Computed values

Li2TlReBr8 in P-1 was studied in r2SCAN+rVV10, where its distance to the convex hull equals 65 meV atom⁻¹, its cohesive energy equals 3.01 eV/atom, its crystal density equals 5.16 g cm⁻³ and its formation energy with SOC equals -0.871 eV/atom.